Computed values

Task: estimate the r²SCAN result for HfV2Ni4As4 (Pm).
Answer: net moment 0.00 μB/formula unit

Q: What does r²SCAN give for Sn$_3$Ga$_2$Sr (Pnma)?
A: The magnetic moment is 0.00 μB/formula unit.

Task: estimate the r2SCAN+rVV10 result for Bi$_3$Sc$_4$Te (Cmmm).
Answer: total spin moment 0.00 μB per formula unit

Q: What does PBE+U give for Co$_3$Cs$_2$O$_4$ (C2/c)?
A: The magnetic moment is 0.00 μB/formula unit.

Task: estimate the r²SCAN result for RuNb$_2$Ta$_3$ (C2/m).
Answer: net magnetic moment 0.00 μB/formula unit

Task: estimate the r²SCAN result for YAu9 (C2/m).
Answer: magnetic moment 0.00 μB/formula unit

Task: estimate the r2SCAN+rVV10 result for VSnCsO$_4$ (P-3m1).
Answer: net moment 0.00 μB/formula unit

Q: What does r²SCAN give for PdMn$_3$ (Pmmm)?
A: The magnetic moment per formula unit is 0.00 μB.

Q: What does r²SCAN give for MoLa$_2$O$_6$ (I-42m)?
A: The total spin moment is 0.00 μB per formula unit.

Q: What does r2SCAN+rVV10 give for TaAg$_2$SbO$_6$ (P2$_1$)?
A: The net magnetic moment is 0.00 μB/formula unit.

Q: What does PBE+D3(BJ) give for ReZrS$_4$ (P-6m2)?
A: The net magnetic moment is 0.2 μB/formula unit.

Q: What does r2SCAN+D4 give for BiSbI$_4$Cl$_2$ (C2/m)?
A: The magnetic moment is 0.00 μB/formula unit.

Task: estimate the r2SCAN+rVV10 result for PtBa$_2$Rb (P3m1).
Answer: magnetic moment 0.00 μB per formula unit

Task: estimate the r2SCAN+U result for Mg4CoO5 (I4/m).
Answer: magnetic moment per formula unit 0.00 μB

Q: What does r²SCAN give for FeZr$_2$Hf (C2/m)?
A: The total magnetization is 0.00 μB per formula unit.

Task: estimate the HSE result for Al$_3$Fe$_2$Mn (Cmmm).
Answer: net moment 0.00 μB/formula unit

Q: What does HISS give for Pt$_3$Fe$_8$Mn (P2/m) (remark: not the ground state; doubtful: the cell isn't fully relaxed)?
A: The magnetic moment per formula unit is 30.57 μB.

Task: estimate the r2SCAN+rVV10 result for PdMnSb$_6$ (Pn-3).
Answer: total spin moment per formula unit 0.00 μB

Q: What does WC give for Cu$_2$Fe$_3$Ni$_3$ (Cmmm) (remark: another spin order may be lower)?
A: The net moment per formula unit is 10.14 μB.

Task: estimate the r2SCAN+rVV10 result for Ag2ScCl7 (P4/mmm).
Answer: net magnetic moment 0.00 μB per formula unit

Q: What does r²SCAN give for RuY$_3$O$_6$ (R-3)?
A: The total magnetization is 1.0 μB per formula unit.

Task: estimate the r²SCAN result for Ir$_7$CoFe$_4$ (Cmmm) (remark: not the ground state).
Answer: total magnetization 14.36 μB per formula unit

Task: estimate the GGA-PBE result for NiCo$_3$La$_4$ (Pmm2).
Answer: magnetic moment 0.00 μB per formula unit

Q: What does r²SCAN give for Al$_3$Ga$_{32}$CdN$_{36}$ (P3) (remark: the magnetic order is undecided)?
A: The magnetic moment is 0.94 μB/formula unit.

Task: estimate the r²SCAN result for Ni$_2$Co$_5$Si$_2$Ge$_2$ (P3m1) (remark: another spin order may be lower).
Answer: magnetic moment 3.78 μB per formula unit

Task: estimate the r²SCAN result for NdFe2SiC (Cmcm) (remark: 4f moments left out).
Answer: net magnetic moment 0.00 μB per formula unit

Q: What does r²SCAN give for LaCsS$_2$ (R-3m)?
A: The total spin moment is 0.00 μB per formula unit.

Task: estimate the r²SCAN result for BaCu3NbO5 (Pc).
Answer: total magnetization 0.00 μB per formula unit

Q: What does r²SCAN give for GaTi$_2$ (P6$_3$/mmc)?
A: The total spin moment is 0.74 μB per formula unit.

Q: What does GGA-PBEsol give for rutile molybdenum dioxide (P4$_2$/mnm)?
A: The total spin moment per formula unit is 1.96 μB.

Task: estimate the PBE+U result for CrAgF$_5$ (P2$_1$/c) (remark: another spin order may be lower).
Answer: total spin moment per formula unit 2.00 μB

Task: estimate the r²SCAN result for RuNbZr$_2$ (P4/mmm).
Answer: magnetic moment per formula unit 0.00 μB